According to PBEsol+D3, Zn2SeS in Cm, no. 8 has a unit-cell volume of 494.4 Å³ and a number of formula units Z of 6.
At the HSE06 level, CuLaOSe in P4/nmm, no. 129 shows a unit-cell volume (Z = 2) of 145.8 Å³.
According to r²SCAN, Ba5RhAg2 in C2/c has a unit-cell volume (32 atoms) of 1319 Å³.
According to r²SCAN, Ga2AuPt in Pmc21, no. 26 has a unit-cell volume (8 atoms) of 133.8 Å³.